Computed values

Compound, Space group, Method, Result
monoclinic Y₄Sc₃ intermetallic, C2/m, r²SCAN, first-neighbor distance r(Y–Sc) 3.36 Å; Sc–Sc nearest-neighbor distance 3.38 Å
cubic cesium yttrium copper bromide Cs₂YCuBr₆, Fm3̄m, r2SCAN+rVV10, first-neighbor distance r(Cu–Br) 2.66 Å; first-neighbor distance r(Y–Br) 2.78 Å; first-neighbor distance r(Cs–Br) 3.84 Å
trigonal SmTbGeCl₂, P3m1, r2SCAN+rVV10, first-neighbor distance r(Tb–Cl) 2.82 Å; first-neighbor distance r(Sm–Cl) 2.86 Å; first-neighbor distance r(Tb–Ge) 2.87 Å
hexagonal Laves phase LaOs₂, -, r²SCAN, Os–Os nearest-neighbor distance 2.63 Å; first-neighbor distance r(La–Os) 3.14 Å
monoclinic barium mercury bromide Ba₂HgBr₆, P2₁/c, r2SCAN+rVV10, first-neighbor distance r(Hg–Br) 2.65 Å; first-neighbor distance r(Ba–Br) 3.26 Å
monoclinic Ca₃Pd₂Sn₄ intermetallic, C2/m, r²SCAN, first-neighbor distance r(Pd–Sn) 2.63 Å; first-neighbor distance r(Ca–Pd) 3.23 Å; first-neighbor distance r(Ca–Sn) 3.30 Å
triclinic gadolinium copper tungsten oxide GdCuW₂O₈, P1̄, r²SCAN, first-neighbor distance r(W–O) 1.75 Å; first-neighbor distance r(Cu–O) 1.94 Å; first-neighbor distance r(Gd–O) 2.29 Å
monoclinic CsRuH₂F₈, C2/m, r²SCAN, first-neighbor distance r(H–F) 0.95 Å; first-neighbor distance r(Ru–F) 1.86 Å; first-neighbor distance r(Cs–F) 3.08 Å
orthorhombic lithium tantalum oxide LiTa₆O₁₅, Pmc2₁, r²SCAN, first-neighbor distance r(Ta–O) 1.85 Å; first-neighbor distance r(Li–O) 1.98 Å
trigonal titanium tantalum sulfide Ti₂TaS₆, P3̄1m, r2SCAN+rVV10, first-neighbor distance r(Ti–S) 2.43 Å; first-neighbor distance r(Ta–S) 2.44 Å
orthorhombic calcium palladium phosphide Ca₅Pd₆P₆, Pmma, r²SCAN, P–P nearest-neighbor distance 2.21 Å; first-neighbor distance r(Pd–P) 2.32 Å; first-neighbor distance r(Ca–Pd) 3.05 Å; first-neighbor distance r(Ca–P) 3.08 Å
tetragonal Nb₅VMo₄ intermetallic, P4/mmm, r²SCAN, first-neighbor distance r(Nb–Mo) 2.76 Å; first-neighbor distance r(Nb–V) 2.78 Å